Calculated properties

## SnIn$_{2}$MgAs$_{4}$ (space group I-42m)
AMSET without the carriers' screening of phonons (r2SCAN's bands fitted to HSE06's, with spin-orbit coupling) results
AMSET-calculated hole mobility μ$_{h}$ at 900 K: 34 cm²/(V s)
peak thermoelectric power factor (PF) for holes calculated with AMSET at 900 K: 37.6 μW/(cm K²)
AMSET thermopower at 900 K for 10¹⁹ cm⁻³ hole doping: 449 μV K⁻¹
p-type zT_max at 900 K for an assumed κ$_{lat}$: 1.42
AMSET hole mobility along the second-best axis at 900 K: 33 cm²/(V s)
Fröhlich scattering rate for holes in the pristine material at 900 K: 76.0 per ps

## TiPb$_{3}$O$_{5}$ (space group P2$_{1}$), p-type transport
HSE06 + SOC results
peak thermoelectric power factor per relaxation time at 300 K: 4.4 ×10¹⁰ W/(m K² s)
peak thermoelectric power factor per relaxation time at 600 K: 10 ×10¹⁰ W/(m K² s)
peak thermoelectric power factor per relaxation time at 900 K: 14 ×10¹⁰ W/(m K² s)

## SnMg$_{2}$N (space group R-3m), 119Sn Mössbauer spectroscopy
r2SCAN results
Sn isomer shift relative to CaSnO$_{3}$ or SnO$_{2}$: 2.51 mm/s
ΔE$_{Q}$(Sn): 2.01 mm/s
electric field gradient V$_{zz}$ at Sn: -24.3 ×10²¹ V/m²
EFG asymmetry parameter η at the Sn site: 0.00

## FeMgP$_{4}$O$_{12}$ (space group C2/c)
r2SCAN+U results
single-crystal elastic constant C44: 71.5 GPa
single-crystal elastic constant C55: 42.5 GPa
single-crystal elastic constant C66: 42.0 GPa
single-crystal elastic constant C15: 5.3 GPa
single-crystal elastic constant C25: -5.4 GPa
single-crystal elastic constant C35: -0.1 GPa

## CaSi$_{23}$ (space group Pm-3n)
r2SCAN results
calculated band-gap energy: 0.00 eV

## C$_{11}$H$_{21}$O$_{2}$P (space group P-1)
r2SCAN+rVV10 results
volume per atom: 8.3 Å3/atom

## orthorhombic copper germanium selenide (space group Imm2), dilute P dopant
r2SCAN results
remark: it replaces Se; with a chemical potential of -0.48 eV for the replaced atom
dissolution energy from the elemental solute: -0.28 eV

## 2H-tungsten(IV) selenide, P-Ta pair (PSe–TaW)
HSE06 results
association energy for E$_{F}$ at the VBM (isolated defects minus complex): 0.03 eV
association energy for E$_{F}$ at midgap (isolated defects minus complex): -0.65 eV
association energy for E$_{F}$ at the CBM (isolated defects minus complex): -0.65 eV
association energy for neutral defects (isolated defects minus complex): 0.03 eV

## Mg3Lu4Al (space group P4/mmm)
HSE06 results
remark: without LO-TO splitting
highest-frequency Γ mode without LO–TO splitting: 228 cm⁻¹

## alpha-Al2O3 (space group R-3c), Ca on Al's site next to a vacancy of O
HSE06 results
association energy for $\mathrm{Ca_{Al}}^{×}$ + $\mathrm{V_{O}}^{••}$ -> ($\mathrm{Ca_{Al}}$-$\mathrm{V_{O}}$)$^{••}$ (isolated defects minus complex): 1.59 eV
association energy for $\mathrm{Ca_{Al}}$′ + $\mathrm{V_{O}}^{••}$ -> ($\mathrm{Ca_{Al}}$-$\mathrm{V_{O}}$)$^{•}$ (isolated defects minus complex): 2.19 eV
association energy for $\mathrm{Ca_{Al}}$′ + $\mathrm{V_{O}}^{•}$ -> ($\mathrm{Ca_{Al}}$-$\mathrm{V_{O}}$)$^{×}$ (isolated defects minus complex): 1.64 eV
association energy for $\mathrm{Ca_{Al}}$′ + $\mathrm{V_{O}}^{×}$ -> ($\mathrm{Ca_{Al}}$-$\mathrm{V_{O}}$)′ (isolated defects minus complex): 0.74 eV

## VCe$_{8}$S$_{17}$ (space group C2/m)
r2SCAN results
average electron effective mass: 30.00 m0

## AuCa$_{2}$Sb (space group Fm-3m), Se incorporated on the Sb sublattice (SeSb)
DD-RSH-CAM results
(+/0) thermodynamic transition level above the valence band edge: 0.18 eV
(+/0) thermodynamic transition level below the conduction band edge: 0.00 eV